With r²SCAN+rVV10 with HSE06 band edges, we obtain for orthorhombic Pd$_3$B(001) on an orthorhombic Sb$_2$S$_3$(100) substrate (remark: this method failed a lab check: a barrier's change between two metals on one substrate) a Schottky barrier height for electrons of 0.72 eV and a Schottky barrier height for holes of 1.07 eV. Calculations on D03-ordered Fe$_3$Al(100) on a tetragonal Cu$_2$CdSiTe$_4$(001) substrate with r²SCAN+rVV10 with HSE06 band edges (remark: this method failed a lab check: a barrier's change between two metals on one substrate) yield a Schottky barrier height for electrons of 0.479 eV and a Schottky barrier height for holes of 0.660 eV.